Computed values

According to r2SCAN shifted to the HSE06 gap, Li₂BeCl₄ (I4̄2m) has a zero-frequency electronic refractive index of 1.61, a high-frequency dielectric constant of 2.58, a refractive index at 589 nm of 1.62, a static electronic birefringence of 0.003, a birefringence at 589 nm of 0.003 and an Abbe's number of 54.
At the DFT-r2SCAN level, Mg₂Ni₂Ga (C2/c) shows a transport spin polarization (negative if minority spins dominate) of 0.00 %, a smallest principal value of the plasma frequency tensor of 3.02 eV, an intraband plasma frequency maximised over crystal directions of 5.23 eV, a resistivity scaling figure of merit ρ_0 × λ of 18.7 10⁻¹⁶ Ω m², a ρλ along the best axis of 11.6 10⁻¹⁶ Ω m² and a resistivity–mean free path product along the least favorable axis of 27.1 10⁻¹⁶ Ω m².
According to r2SCAN+rVV10, TlAgTeBr₆ (P312) has a thallium electric field gradient (V_zz) of -0.93 ×10²¹ V/m², a (V_xx − V_yy)/V_zz at the Tl site of 0.00, a silver electric field gradient (V_zz) of 0.72 ×10²¹ V/m², a (V_xx − V_yy)/V_zz at the Ag site of 0.00, a tellurium electric field gradient (V_zz) of 0.36 ×10²¹ V/m² and a (V_xx − V_yy)/V_zz at the Te site of 0.00.
According to DFT-r2SCAN, SrCa₂Ag₃ (P4/mmm) has an unscreened free-carrier plasma energy ħω_p of 5.58 eV, a minimum unscreened plasma energy over polarizations of 5.23 eV, a lowest plasmon energy of 7.18 eV, a plasmonic quality factor −ε_1/ε_2 at 633 nm of 0.34, an α_s (opaque sample) of 33 % and a daylight transmittance of a 10 nm film of 42 %.
According to r2SCAN+rVV10, Li2BaGeTe4 (I-42m) has a lithium electric field gradient (V_zz) of 0.145 ×10²¹ V/m², a (V_xx − V_yy)/V_zz at the Li site of 0.00, a Li quadrupolar coupling magnitude of 0.140 MHz, a Li NQR frequency ν_NQR (highest line) of 0.070 MHz, a barium electric field gradient (V_zz) of -1.46 ×10²¹ V/m² and a (V_xx − V_yy)/V_zz at the Ba site of 0.00.
At the DFT-PBEsol level, magnesium metaphosphate (P3̄1m) shows an average volume per atom of 8.7 Å^3/atom.
According to DFT-r2SCAN, the 193Ir Mössbauer spectrum of NbFeIrPt (I-4m2) has a chemical isomer shift of Ir relative to iridium metal of 0.70 mm/s.
At the DFT-r2SCAN level, Sr13Al6Si8O (C2/m) shows a bulk modulus K of 44 GPa.
At the DFT-r2SCAN level, cubic struvite analogue CsMgAsO₄·6H₂O shows a mean Bader atomic volume of cesium of 41.9 Å3, a mean Bader atomic volume of magnesium of 4.6 Å3, a mean Bader atomic volume of hydrogen of 1.6 Å3, a mean Bader atomic volume of arsenic of 7.9 Å3 and a mean Bader atomic volume of oxygen of 18.1 Å3.
At the r2SCAN+rVV10 level, SrAgPb2Cl8 (P2/m) shows an Ag 4d orbital occupancy per atom of 9.6, an occupied Ag 4d band centre relative to E_F of -2.74 eV, a Pb 6s orbital occupancy per atom of 1.9, an occupied Pb 6s band centre relative to E_F of -6.16 eV, a Pb 6p orbital occupancy per atom of 1.3 and a Cl 3p orbital occupancy per atom of 5.5.
According to DFT-r2SCAN, Nb₂MoSn (P4₂/mmc) has a Nb 4d projected DOS at the Fermi level (states/eV per Nb atom) of 0.62, a Mo 4d projected DOS at the Fermi level (states/eV per Mo atom) of 0.37, a Sn 5s projected DOS at the Fermi level (states/eV per Sn atom) of 0.014 and a Sn 5p projected DOS at the Fermi level (states/eV per Sn atom) of 0.090.
According to r2SCAN with HSE06 band edges, interstitial Cu in WO3 (Pbcn) (remark: further charges may be stable) has a (+3/+2) charge transition level above the VBM of 0.76 eV, a (+3/+2) charge transition level below the CBM of 2.12 eV, a (+2/+1) charge transition level above the VBM of 2.32 eV, a (+1/0) charge transition level above the VBM of 2.88 eV and a (+1/0) charge transition level below the CBM of 0.00 eV.
According to HSE06 + spin-orbit coupling, n-type carriers in Tl₂Sr(SeO₄)₂ (R3̄m) has a thermopower at 900 K for a doping level of 1e+18 cm⁻³ of -696 μV/K, a thermopower at 900 K for a doping level of 1e+19 cm⁻³ of -499 μV/K, a thermopower at 900 K for a doping level of 1e+20 cm⁻³ of -305 μV/K and a thermopower at 900 K for a doping level of 1e+21 cm⁻³ of -139 μV/K.
According to HSE06 + spin-orbit coupling, the interface of In₀.₄₃₇₅Al₀.₁₈₇₅Ga₀.₃₇₅P with InₓAl₁₋ₓP (x = 0.1875), (001) orientation, at the in-plane lattice constant of Al₀.₂₅Ga₀.₇₅P has a CBO (In₀.₁₈₇₅Al₀.₈₁₂₅P relative to In₀.₄₃₇₅Al₀.₁₈₇₅Ga₀.₃₇₅P) of -0.301 eV, a VBO (In₀.₄₃₇₅Al₀.₁₈₇₅Ga₀.₃₇₅P relative to In₀.₁₈₇₅Al₀.₈₁₂₅P) of 0.432 eV, a calculated E_g(In₀.₄₃₇₅Al₀.₁₈₇₅Ga₀.₃₇₅P) of 1.95 eV and a calculated E_g(In₀.₁₈₇₅Al₀.₈₁₂₅P) of 2.08 eV.
At the DFT-r2SCAN level, CaIrBO₅ (P1̄) shows a calcium electric field gradient (V_zz) of 5.07 ×10²¹ V/m², a (V_xx − V_yy)/V_zz at the Ca site of 0.68, a Ca quadrupolar coupling magnitude of 5.01 MHz, a Ca NQR frequency ν_NQR (highest line) of 1.02 MHz and a (V_xx − V_yy)/V_zz at the B site of 0.95.
According to r2SCAN+rVV10, Co₂PtTe₆ (P3̄1m) has an average volume per atom of 23.3 Å^3/atom.
According to DFT-HSE06, PbSi₃CGe₃ (Pmm2) (remark: doubtful) has a calculated minimum direct band gap of 0.623 eV.
At the DFT-r2SCAN level, CaRuO₄ (Pbcn) shows a Ru quadrupolar coupling magnitude of 91.7 MHz and a Ru NQR frequency ν_NQR (highest line) of 26.4 MHz.
At the DFT-r2SCAN level, Au2AgNiIn2 (P-4m2) shows a lowest optical-branch frequency at the BZ center (negative for an imaginary mode) of 52.29 cm^-1.
At the DFT-r2SCAN level, Sr3Ni2Ga9 (Immm) shows a CIELAB lightness L* of 79, an a* (CIELAB colour) of -2, a color parameter b* of 4 and a CIELAB chroma C* of 4.
At the DFT-r2SCAN level, the Sc₄AsTe₃(110) surface (Cmmm) (half a layer of Te termination above 2 Sc) shows an E_vac − E_F of 4.54 eV.
At the r2SCAN+rVV10 level, Rb₃Bi₂Cl₉ (P321) shows an average volume per atom of 32.2 Å^3/atom.
According to r2SCAN+rVV10, the disulfur dinitride(012) surface (P2₁/c) has a specific surface energy of 0.19 J/m².
At the DFT-r2SCAN level, ordered ScSe₀.₇₅S₀.₂₅ (Cmmm) shows a calculated bandgap energy of 0.00 eV.